orthorhombic Na2Ca3AuSb3 [Amm2] / HSE / cell volume per atom: 28.3 A^3/atom
Al4As3P [P-43m] / WC / harmonic average of the effective mass of holes over crystal directions: 0.257 m_0
gamma-TiAl [P4/mmm], (001) biaxial strain, ε∥ = +3%, ε⊥ = 0 / r²SCAN / lowest ω_opt(Γ) (< 0 if imaginary): 262.1 cm⁻¹ / basal-plane ρe-ph at 300 K: 17.43 μΩ-cm / 300 K lattice-scattering resistivity along c: 30.00 μΩ-cm / electron-phonon interaction constant lambda: 0.406 / average distance an electron travels between collisions at 300 K: 5.329 nm [lab value: unstrained TiAl (phase not stated): resistivity 48.5 μΩ cm (fused sample)]
CuCoMnF6 [Pc] / r2SCAN+U / calculated density: 4.49 g/cm³ / E_hull (compound itself excluded from the hull): 18 meV per atom
tetragonal Ti2VCN2 [I4mm] / GGA-PBEsol / ρ0λ within the basal plane: 6.297 10⁻¹⁶ Ω m² / ρλ along the c-axis: 17.44 10⁻¹⁶ Ω m² / Poisson's ratio (Voigt–Reuss–Hill average): 0.217 / longitudinal acoustic velocity (polycrystalline average): 10.15 km s⁻¹ / polycrystalline transverse sound velocity: 6.104 km s⁻¹ / Debye temperature from elastic constants: 959.9 K
cubic MgZrF6 [Pn-3] / r²SCAN / cell volume per atom: 15.6 A^3/atom
tetragonal AlBN2 [P-4m2] / GW (G₀W₀@PBEsol) / computed direct band gap: 4.537 eV
orthorhombic SrCd2 [Imma] / r²SCAN / magnetic moment: 0.00 μB/atom